{"formula": "Lu3Ga5O12 garnet", "case": "substitutional titanium impurity at the lutetium site (Ti_{Lu})", "xc": "the study of a defect in HSE06 (with r²SCAN's lattice and size correction)", "EC − ED (HSE06) [eV]": 2.56, "acceptor transition level of the defect above the valence band maximum (HSE06) [eV]": 4.65, "deepest defect energy level above the VBM or below the CBM, whichever is closer (DFT-HSE06) [eV]": 2.56}
{"formula": "beta-tellurium trioxide", "case": "substitutional antimony impurity at the tellurium site (Sb_{Te})", "xc": "the study of a defect in HSE06 (with r²SCAN's lattice and size correction)", "EC − ED (HSE06) [eV]": 2.70, "acceptor transition level of the defect above the valence band maximum (HSE06) [eV]": 0.82, "deepest defect energy level above the VBM or below the CBM, whichever is closer (DFT-HSE06) [eV]": 0.82}
{"formula": "tetragonal LiAlO2 (lithium aluminate)", "sg": "I-42d, no. 122", "case": "substitutional magnesium impurity at the lithium site (Mg_{Li})", "xc": "the study of a defect in HSE06 (with r²SCAN's lattice and size correction)", "EC − ED (HSE06) [eV]": 0.13, "deepest defect energy level above the VBM or below the CBM, whichever is closer (DFT-HSE06) [eV]": 0.13}
{"formula": "orthorhombic inverse perovskite Ca3GeO", "sg": "Pnma, no. 62", "case": "substitutional phosphorus impurity at the germanium site (P_{Ge})", "xc": "a hydrogen-like model (on r²SCAN's band mass)", "remark": "a hydrogen-like estimate", "EC − ED (HSE06) [eV]": 0.00, "deepest defect energy level above the VBM or below the CBM, whichever is closer (DFT-HSE06) [eV]": 0.00}